Calculated properties

compound  space group  theory  unit cell volume [Å³]  number of formula units Z  volume per atom [Å³]
Y3CuO5  P21/m  r2SCAN+rVV10  544.3  4  15.12